Computed values

Pd9Co2Cr in P4/mmm, #123 / r²SCAN + SOC / orbital magnetic moment of cobalt with spins along c: 0.088 Bohr magnetons
VGaSe3 in P2_1/m, #11 / r²SCAN+rVV10 / monolayer electron affinity: 5.11 eV / monolayer thickness t (top to bottom atomic plane): 7.06 angstrom / bulk layer spacing d: 9.82 angstrom / minimum interatomic separation between neighbouring layers: 3.69 angstrom
KGdNiO3 in Cmcm / r²SCAN+U shifted to the HSE06 gap / refractive index at 589 nm for light polarized along a: 1.92 / index of refraction for b-polarized light (589 nm): 1.78 / refractive index n in the crystallographic c direction at λ = 589 nm: 1.97
Ba2GeSe4 in Ama2 / r²SCAN+rVV10 / hole effective mass along the c axis: 1.2 mₑ / mh* along a: 1.4 mₑ / effective mass of holes in the b direction: 1.8 mₑ
LiDySe2 in R-3m / r²SCAN / average phonon frequency of the Li atoms: 179 cm^-1 / average phonon frequency of the Dy atoms: 103 cm^-1 / average phonon frequency of the Se atoms: 136 cm^-1
RhTi5S10 in P-1 / r²SCAN (remark: metallic, and in good metals electrons carry most of the heat) / ratio of bulk modulus to shear modulus: 1.45 / speed of longitudinal sound waves: 5.96 km/s / transverse sound velocity: 3.58 km/s / Debye-averaged speed of sound: 3.96 km/s / Debye temperature (ΘD): 449 K / minimum phonon thermal conductivity: 1.1 W/m·K
InAgSeS in I2_12_12_1, #24, S monovacancy / r²SCAN+rVV10 with HSE06 band edges (remark: further charges may be stable) / (2+/0) charge transition level above the VBM: 0.28 eV / (2+/0) charge transition level below the CBM: 0.95 eV
BiMgKI6 in P312, #149 / GGA-PBEsol / a-axis lattice constant: 7.674 angstrom / lattice parameter c: 7.583 angstrom / ρ_calc: 4.439 g/cm3 / nearest-neighbor distance averaged over all atoms: 2.992 angstrom
TiHfO4 in I4_1/amd, #141, lattice parameters set to HfSiO4 values / HLE16 / calculated minimum vertical band gap: 3.934 eV
AgZnInTe3 in Cm, at 300 K / r²SCAN+rVV10 / cubic anharmonic force as a percentage of the harmonic force at classical thermal displacements: 23 / 100 × τ_4ph⁻¹/τ_total⁻¹ for heat-carrying modes: 29 / coherence contribution to lattice thermal conductivity in percent: 3
KInC2O6 in R-3, #148 / r²SCAN / energy above the convex hull: 0.0 meV per atom / E_coh: 5.30 eV per atom / ρ_calc: 3.45 g/cm3
TiS in I4_1md, #109 / r²SCAN / zz component of the Ti electric-field-gradient tensor in its principal axis system: 0.96 ×10²¹ V/m² / EFG asymmetry parameter η at the Ti site: 0.21 / Ti NQCC (absolute value): 5.76 MHz / highest Ti NQR frequency: 1.23 MHz / zz component of the S electric-field-gradient tensor in its principal axis system: 1.07 ×10²¹ V/m² / EFG asymmetry parameter η at the S site: 0.80
La2SbS5 in Pbam / r²SCAN / closest Sb–S contact distance: 2.62 angstrom / closest La–S contact distance: 2.87 angstrom
Ni9MnSc2 in P4/mmm, #123 / r²SCAN / magnetization M: 0.56 Bohr magnetons per atom
Cs2GeCl5F in I4mm, #107 / r²SCAN+rVV10 / me* (∥ ab): 0.64 mₑ / me*[001]: 0.80 mₑ
Na3TeF in Pm-3m, #221, uniaxial strain ∥ [111]: +1.2% / r²SCAN+D4 / lowest ω_opt(Γ) (< 0 if imaginary): 108.7 cm^-1 / ε∞ (isotropic average): 3.711 / directionally averaged long-wavelength refractive index: 1.926 / refractive index difference ne − no: 0.009